First-principles data

With DFT-r2SCAN, we obtain for WFe3 in Fm-3m (remark: metallic, and in good metals electrons carry most of the heat) a Pugh's ductility index (B/G) of 2.15, a longitudinal sound velocity of 5.50 km s⁻¹, a transverse elastic wave velocity v_t of 2.95 km s⁻¹, a mean acoustic wave velocity of 3.29 km s⁻¹, a Debye temperature θ_D of 422 K and a minimal lattice thermal conductivity (k_min) of 1.2 W/m·K.